According to DFT (r2SCAN), Ca₂Au₇In [P-4m2] has an absorption of a small sphere in water (400 to 700 nm) of 30 μm²/μm³ and an absorption of a small sphere in water (700 to 1350 nm) of 4.7 μm²/μm³.
According to DFT (r2SCAN), YSc₅Zn₆ [Immm] has an absorption of a small sphere in water (400 to 700 nm) of 17 μm²/μm³ and an absorption of a small sphere in water (700 to 1350 nm) of 6.6 μm²/μm³.
At the DFT (r2SCAN) level, CuAu₄Sn [Pmmm] shows an absorption of a small sphere in water (400 to 700 nm) of 18 μm²/μm³ and an absorption of a small sphere in water (700 to 1350 nm) of 2.5 μm²/μm³.
At the DFT (r2SCAN) level, La2Ru2Zn3 [C2/m] shows an absorption of a small sphere in water (400 to 700 nm) of 15 μm²/μm³ and an absorption of a small sphere in water (700 to 1350 nm) of 5.3 μm²/μm³.
At the DFT (r2SCAN) level, Co₂FeGe [P4/mmm] shows an absorption of a small sphere in water (400 to 700 nm) of 12 μm²/μm³ and an absorption of a small sphere in water (700 to 1350 nm) of 5.7 μm²/μm³.
At the DFT (r2SCAN) level, ZrRh₃B [Pm-3m] shows an absorption of a small sphere in water (400 to 700 nm) of 6.1 μm²/μm³ and an absorption of a small sphere in water (700 to 1350 nm) of 3.2 μm²/μm³.
At the DFT (r2SCAN) level, Y₅MgPd₆ [Immm] shows an absorption of a small sphere in water (400 to 700 nm) of 34 μm²/μm³ and an absorption of a small sphere in water (700 to 1350 nm) of 5.3 μm²/μm³.
According to DFT (r2SCAN), MgCu₂In₂ [Pmmn] has an absorption of a small sphere in water (400 to 700 nm) of 12 μm²/μm³ and an absorption of a small sphere in water (700 to 1350 nm) of 4.8 μm²/μm³.
According to DFT (r2SCAN), Ti₂TaIr [P4₂/mmc] has an absorption of a small sphere in water (400 to 700 nm) of 13 μm²/μm³ and an absorption of a small sphere in water (700 to 1350 nm) of 3.5 μm²/μm³.
According to DFT (r2SCAN), Pd₆AuIn₅ [Immm] has an absorption of a small sphere in water (400 to 700 nm) of 32 μm²/μm³ and an absorption of a small sphere in water (700 to 1350 nm) of 2.1 μm²/μm³.
According to DFT (r2SCAN), Ti₅In₂Sb [I4/mmm] has an absorption of a small sphere in water (400 to 700 nm) of 16 μm²/μm³ and an absorption of a small sphere in water (700 to 1350 nm) of 4.9 μm²/μm³.
According to DFT (r2SCAN), Zr₂P [Pnma] has an absorption of a small sphere in water (400 to 700 nm) of 15 μm²/μm³ and an absorption of a small sphere in water (700 to 1350 nm) of 4.7 μm²/μm³.
At the DFT (r2SCAN) level, Ca2AgGa3 [Fmmm] shows an absorption of a small sphere in water (400 to 700 nm) of 25 μm²/μm³ and an absorption of a small sphere in water (700 to 1350 nm) of 4.9 μm²/μm³.
According to DFT (r2SCAN), Ti₄CuZn₅ [P4/mmm] has an absorption of a small sphere in water (400 to 700 nm) of 15 μm²/μm³ and an absorption of a small sphere in water (700 to 1350 nm) of 6.5 μm²/μm³.
At the DFT (r2SCAN) level, Y₂RhAu₃Ga₄ [P-4m2] shows an absorption of a small sphere in water (400 to 700 nm) of 18 μm²/μm³ and an absorption of a small sphere in water (700 to 1350 nm) of 5.9 μm²/μm³.
According to DFT (r2SCAN), V₅B₂P [I4/mcm] has an absorption of a small sphere in water (400 to 700 nm) of 13 μm²/μm³ and an absorption of a small sphere in water (700 to 1350 nm) of 4.5 μm²/μm³.
At the DFT (r2SCAN) level, La₂Ir₃PdSb₄ [P-4m2] shows an absorption of a small sphere in water (400 to 700 nm) of 16 μm²/μm³ and an absorption of a small sphere in water (700 to 1350 nm) of 8.8 μm²/μm³.
At the DFT (r2SCAN) level, Nb₆C₂N [P-3m1] shows an absorption of a small sphere in water (400 to 700 nm) of 12 μm²/μm³ and an absorption of a small sphere in water (700 to 1350 nm) of 4.3 μm²/μm³.
According to DFT (r2SCAN), Mn₃Rh₄Si [I4/mmm] has an absorption of a small sphere in water (400 to 700 nm) of 15 μm²/μm³ and an absorption of a small sphere in water (700 to 1350 nm) of 4.8 μm²/μm³.
According to DFT (r2SCAN), Pt₅Al₂Si [Pbam] has an absorption of a small sphere in water (400 to 700 nm) of 16 μm²/μm³ and an absorption of a small sphere in water (700 to 1350 nm) of 4.9 μm²/μm³.
According to DFT (r2SCAN), SrRh₂Ga₂ [I4/mmm] has an absorption of a small sphere in water (400 to 700 nm) of 21 μm²/μm³ and an absorption of a small sphere in water (700 to 1350 nm) of 4.3 μm²/μm³.
At the DFT (r2SCAN) level, TiCuGaGe [P4/nmm] shows an absorption of a small sphere in water (400 to 700 nm) of 13 μm²/μm³ and an absorption of a small sphere in water (700 to 1350 nm) of 6.5 μm²/μm³.
At the DFT (r2SCAN) level, LaNi2Zn3 [P6/mmm] shows an absorption of a small sphere in water (400 to 700 nm) of 20 μm²/μm³ and an absorption of a small sphere in water (700 to 1350 nm) of 5.4 μm²/μm³.
According to DFT (r2SCAN), Ti6RhTe2 [P-62m] has an absorption of a small sphere in water (400 to 700 nm) of 13 μm²/μm³ and an absorption of a small sphere in water (700 to 1350 nm) of 3.9 μm²/μm³.
According to r2SCAN+rVV10, BiHfSe [C2/m] has an absorption of a small sphere in water (400 to 700 nm) of 20 μm²/μm³ and an absorption of a small sphere in water (700 to 1350 nm) of 6.4 μm²/μm³.
According to DFT (r2SCAN), BaPdAs2 [Cmcm] has an absorption of a small sphere in water (400 to 700 nm) of 24 μm²/μm³ and an absorption of a small sphere in water (700 to 1350 nm) of 7.0 μm²/μm³.
At the DFT (r2SCAN) level, HfCoCu [Cmcm] shows an absorption of a small sphere in water (400 to 700 nm) of 13 μm²/μm³ and an absorption of a small sphere in water (700 to 1350 nm) of 4.9 μm²/μm³.